compound & symmetry & functional & result \\
\hline
TlRuF6 & R-3m & DFT-r2SCAN & magnitude of m$_s$(Ru) with SOC 1.61 Bohr magnetons \\
orthorhombic Ni$_3$CoHf$_4$ & #25 & DFT-r2SCAN & magnitude of m$_s$(Co) with SOC 0.71 Bohr magnetons \\
monoclinic AgFr$_3$F$_6$ & #12 & DFT-r2SCAN & magnitude of m$_s$(Ag) with SOC 0.94 Bohr magnetons; magnitude of m$_s$(F) with SOC 0.16 Bohr magnetons \\
Zn2PaBr8 & C2/m & r2SCAN+rVV10 & magnitude of m$_s$(Pa) with SOC 0.88 Bohr magnetons; total spin magnetization with SOC 0.94 μB per formula unit \\
C36 Laves phase Co$_2$Ta & - & DFT-r2SCAN & magnitude of m$_s$(Ta) with SOC 0.18 Bohr magnetons; magnitude of m$_s$(Co) with SOC 1.60 Bohr magnetons; total spin magnetization with SOC 3.23 μB per formula unit \\
monoclinic PuCa$_2$NaO$_6$ & #14 & DFT-r2SCAN & magnitude of m$_s$(Pu) with SOC 1.06 Bohr magnetons; total spin magnetization with SOC 0.97 μB per formula unit \\
W6Co6C & Fd-3m & DFT-r2SCAN & magnitude of m$_s$(Co) with SOC 1.64 Bohr magnetons; total spin magnetization with SOC 9.60 μB per formula unit \\
KPuCl5 & C2/c & r2SCAN+U & magnitude of m$_s$(Pu) with SOC 3.65 Bohr magnetons; total spin magnetization with SOC 3.85 μB per formula unit \\
monoclinic HfMnNaS$_3$ & #11 & DFT-r2SCAN & magnitude of m$_s$(Mn) with SOC 3.61 Bohr magnetons; magnitude of m$_s$(Hf) with SOC 0.22 Bohr magnetons \\
TlPdScCl6 & P312 & r2SCAN+rVV10 & magnitude of m$_s$(Pd) with SOC 1.23 Bohr magnetons \\
monoclinic UHg$_2$Tl$_3$Se$_6$ & #12 & r2SCAN+rVV10 & magnitude of m$_s$(U) with SOC 1.28 Bohr magnetons \\
K2BaPu2O7 & I4/mmm & r2SCAN+U & magnitude of m$_s$(Pu) with SOC 2.46 Bohr magnetons \\
monoclinic ULa$_2$Rb$_2$S$_6$ & #12 & r2SCAN+rVV10 & magnitude of m$_s$(U) with SOC 1.77 Bohr magnetons \\
CaScIrO6 & P-31c & DFT-r2SCAN & magnitude of m$_s$(Ir) with SOC 0.71 Bohr magnetons; total spin magnetization with SOC 1.82 μB per formula unit \\
monoclinic ZrNp$_2$K$_3$S$_6$ & #12 & r2SCAN+rVV10 & magnitude of m$_s$(Np) with SOC 3.50 Bohr magnetons; magnitude of m$_s$(Zr) with SOC 0.39 Bohr magnetons \\
monoclinic SnCeNa$_2$I$_8$ & #10 & r2SCAN+rVV10 & magnitude of m$_s$(Ce) with SOC 0.79 Bohr magnetons; total spin magnetization with SOC 0.76 μB per formula unit \\
Mg3PuZr2N6 & C2/m & DFT-r2SCAN & magnitude of m$_s$(Pu) with SOC 3.38 Bohr magnetons; total spin magnetization with SOC 3.85 μB per formula unit \\
CsRbEu2Bi2 & P4mm & r2SCAN+rVV10 & magnitude of m$_s$(Eu) with SOC 6.91 Bohr magnetons; total spin magnetization with SOC 13.97 μB per formula unit \\
monoclinic ZnCu$_2$TeO$_6$ & #15 & r2SCAN+U & magnitude of m$_s$(Cu) with SOC 0.68 Bohr magnetons \\
tetragonal Al$_4$Cr$_2$Hf & #139 & DFT-r2SCAN & magnitude of m$_s$(Cr) with SOC 2.75 Bohr magnetons \\
GdY2Mg3HgAl2 & Amm2 & DFT-r2SCAN & magnitude of m$_s$(Gd) with SOC 7.19 Bohr magnetons \\
triclinic PuHgI$_3$ & #2 & r2SCAN+rVV10 & magnitude of m$_s$(Pu) with SOC 4.75 Bohr magnetons \\
UP2S7 & Fddd & r2SCAN+rVV10 & magnitude of m$_s$(U) with SOC 1.79 Bohr magnetons; total spin magnetization with SOC 1.90 μB per formula unit \\
Pu2O3 & Ia-3 & DFT-r2SCAN & magnitude of m$_s$(Pu) with SOC 4.14 Bohr magnetons; total spin magnetization with SOC 9.70 μB per formula unit \\